First-principles data

We ran r²SCAN on orthorhombic Li2B2S5 in Cmcm, no. 63 and found that its volume of the conventional unit cell is 713.9 Å³, its number of atoms in the cell is 36 and its volume per atom is 19.83 Å³. When orthorhombic LaTaO4 in Cmc21, no. 36 is calculated with HSE, the volume of the conventional unit cell is 328.6 Å³, the number of formula units Z is 4 and the volume per atom is 13.69 Å³. We ran r²SCAN on UAu2Bi7 in P-3m1 and found that its volume of the unit cell is 658.0 Å³ and its number of atoms in the cell is 20. When cadmoselite (CdSe) is calculated with HSE, the volume of the conventional unit cell (Z = 2) is 116.1 Å³ and the volume per atom is 29.02 Å³. When monoclinic C13H10N4O5 in C2, no. 5 is calculated with PET-MAD-S 1.6+D3(BJ) (machine-learned potential), the cell volume V (64 atoms) is 617.2 Å³ and the volume per atom is 9.644 Å³. We ran MACE-MPA-0+D3(BJ) (machine-learned potential) on cubic RbCs2P in Fm-3m, no. 225 and found that its volume of the unit cell is 603.8 Å³, its number of formula units Z is 4 and its volume per atom is 37.74 Å³. We ran r²SCAN+rVV10 on orthorhombic RbSrBr3 in Imma, no. 74 and found that its volume of the conventional unit cell (Z = 4) is 773.8 Å³. When MgGeSe2 in P4/mmm is calculated with GGA-PBEsol, the volume of the unit cell (4 atoms) is 83.63 Å³. We ran r²SCAN on LuCu5S4 in Pmc21 and found that its volume of the conventional unit cell is 324.4 Å³, its number of atoms in the cell is 20 and its volume per atom is 16.22 Å³. We ran LDA on TaV2MoSe6 in R3 (remark: doubtful) and found that its cell volume (hexagonal axes, Z = 3) is 574.3 Å³. When GaCr5Se8 in F-43m is calculated with r²SCAN, the unit-cell volume (56 atoms) is 1195 Å³. When orthorhombic BaAlGaSe4 in Ama2, no. 40 is calculated with r²SCAN, the conventional cell volume (Z = 4) is 820.9 Å³. When ZnAsSe2S in P-1 is calculated with HSE06+D3(BJ), the unit cell volume (Z = 2) is 216.3 Å³. We ran SevenNet-l3i5+D3(BJ) (machine-learned potential) on tetragonal BaCaPF in P4/nmm, no. 129 and found that its conventional cell volume is 203.2 Å³ and its number of atoms in the cell is 8. We ran GGA-PBEsol on monoclinic ZnHg2S3 in Cc, no. 9 and found that its unit cell volume is 553.3 Å³ and its number of formula units Z is 4. When Na2Pd3 in C2/m is calculated with HISS, the unit cell volume (Z = 2) is 207.0 Å³. We ran CHGNet 0.3.0 (machine-learned potential) on tetragonal CrSO6 in P4/mmm, no. 123 and found that its cell volume (Z = 1) is 90.02 Å³. We ran r²SCAN on rhombohedral Mg2Ni3Zn in R-3m, no. 166 and found that its unit-cell volume (hexagonal axes) is 242.1 Å³ and its number of formula units Z is 3. When Nb5S2 in I4/mmm is calculated with HSE06+D3(BJ), the volume of the unit cell is 222.7 Å³ and the number of formula units Z is 2. When strontiofluorite (SrF2) is calculated with GGA-PBEsol, the volume of the conventional unit cell (12 atoms) is 191.8 Å³. We ran SevenNet-l3i5 (machine-learned potential) on monoclinic Y5ScTa2O14 in C2/m, no. 12 and found that its unit cell volume (Z = 2) is 582.2 Å³. We ran MACE-MPA-0 (machine-learned potential) on RhCoAl4 in P4/mmm and found that its cell volume V (6 atoms) is 94.47 Å³. We ran r²SCAN on monoclinic KBe2F5 in C2, no. 5 and found that its volume of the conventional unit cell is 207.0 Å³ and its number of formula units Z is 2. When tetragonal BaHfN2 in P4/nmm, no. 129 is calculated with r²SCAN, the unit cell volume is 143.4 Å³, the number of formula units Z is 2 and the volume per atom is 17.92 Å³.